Calculated properties

According to r²SCAN, Ba2CaWO6 (barium calcium tungsten oxide) in C2/m (at 300 K) has a lattice thermal conductivity along the a axis of 1.3 W/(m K), a b-direction phonon thermal conductivity k_ph of 1.3 W/(m K) and a κ_L,c of 1.3 W/(m K).
According to r²SCAN, PrPd2Al in Pnma has an imaginary part of the dielectric constant due to interband transitions at 3 eV of 12 and an imaginary part of the dielectric constant due to interband transitions at 5 eV of 6.0.